crystal; symmetry; system; functional; remark; result
Tl3As2F9; P-3m1; -; r²SCAN shifted to the HSE06 gap; -; "long-wavelength refractive index 1.76; high-frequency dielectric constant 3.10; n(589 nm) 1.80; double refraction at long wavelengths 0.028; 589 nm birefringence 0.037; Abbe value 26"
ordered Ge0.8Sn0.2Se0.4Te0.6; R-3m; -; PET-OMat-S (machine-learned potential); without LO-TO splitting; maximum zone-center phonon frequency (no LO-TO splitting) 180 cm-1
C12H9ClMnN8; P-1; -; hybrid DFT (HSE06); -; computed smallest valence-to-conduction band separation at the same k-point 2.20 eV
SrMgF4; Cmcm; -; DFT (r2SCAN); has imaginary modes; "most negative vibrational frequency of the lattice -112 cm-1; highest phonon frequency ω_max 653 cm-1; highest Γ-point LO phonon wavenumber 653 cm-1"
Rb3Pt4Tl4; I-43m; -; r²SCAN+rVV10; -; formation energy -0.20 eV atom⁻¹
In4Se3; Pnnm; -; LAK; -; formation energy -0.64 eV atom⁻¹
perovskite KUO3; -; -; r²SCAN+U; -; "F_vib(50 K) 45 meV/atom; F_vib(100 K) 42 meV/atom; F_vib(200 K) 28 meV/atom; F_vib(298 K) 4 meV/atom; F_vib(600 K) -111 meV/atom; F_vib(1000 K) -320 meV/atom"
ZrCuSiAs; P4/nmm; -; r²SCAN + SOC; The undoped crystal's own electrons and holes change the coefficient by 10 μV/K or more up to 10²¹ per cm³ at 300 K, up to 10²¹ at 600 K and up to 10²¹ at 900 K, and the second set's often at heavier doping and lower temperature too. Those values, of which some even have their sign reversed, hang on the overlap, and on giving electrons and holes the same relaxation time. r2SCAN can close a real gap. HSE06 gives these bands no gap; "thermopower S (undoped, a direction, 600 K) -16 μV K⁻¹; thermopower S (undoped, a direction, 900 K) -20 μV K⁻¹; thermoelectric power of the undoped crystal parallel to the c axis at 300 K -1 μV K⁻¹"
C4H14Cl4CuN2; P21/c; -; hybrid DFT (HSE06); -; maximum absolute site-projected moment within Cu spheres 0.65 μB
MgScTiS4; Imma; -; DFT (r2SCAN); -; magnetization M 0.14 μ_B/atom
BiFeTaO6; P42nm; -; r²SCAN+U; -; "electric field gradient (EFG) V_zz at bismuth nuclei 12.6 ×10²¹ V/m²; Bi quadrupolar asymmetry parameter η_Q 0.80; magnitude of the Bi quadrupole coupling constant 129 MHz; Bi NQR frequency ν_NQR (highest line) 20.3 MHz; electric field gradient (EFG) V_zz at iron nuclei 2.15 ×10²¹ V/m²; Fe quadrupolar asymmetry parameter η_Q 0.69"
ZnGa2Se4; P-42m; p-type carriers; HSE06 + SOC; -; "Seebeck coefficient at 300 K and a carrier concentration of 1e+18 cm⁻³ 521 μV K⁻¹; Seebeck coefficient at 300 K and a carrier concentration of 1e+19 cm⁻³ 331 μV K⁻¹; Seebeck coefficient at 300 K and a carrier concentration of 1e+20 cm⁻³ 172 μV K⁻¹; Seebeck coefficient at 300 K and a carrier concentration of 1e+21 cm⁻³ 63 μV K⁻¹"
Ca2LaZn2Ga2; R-3m; -; DFT (r2SCAN); -; "CIE L* 78; CIELAB a* 2; b* 5; chroma C* 5"
BaVSbO6; P-31c; -; r²SCAN shifted to the HSE06 gap; -; "E_onset (direct absorption, α = 1/μm) 3.44 eV; computed onset–gap separation (E_onset − E_gap) 0.29 eV; E_onset (direct absorption, α = 10/μm) 3.84 eV; direct contribution to the absorption coefficient at 589 nm 0.00 per μm; ideal solar cell efficiency η (thickness L = 0.5 μm, direct absorption) 1.5 %"
ordered Hf0.75Ti0.25Zn2; P3m1; -; DFT (r2SCAN); metallic, and in good metals electrons carry most of the heat; "Pugh's ratio B/G 1.56; v_l 4.82 km s⁻¹; v_t 2.83 km s⁻¹; v_m 3.14 km s⁻¹; T_D 373 K; κ_min 0.93 W/m·K"
Zn12GaAl3Sb8Te10; P21; (100) surface; r²SCAN+rVV10; -; surface energy per unit area 0.56 J/m^2